Simulation summary

formula & symmetry & method & unit cell volume [Å³] & number of atoms in the cell \\
\hline
Li2Ni3NbO8 & P63mc & SevenNet-l3i5 (machine-learned potential) & 289.4 & 28 \\